monoclinic Na2Cd3Br8 in C2/m, No. 12 by r²SCAN+rVV10 -> energy separation between the two highest valence bands 0.00 eV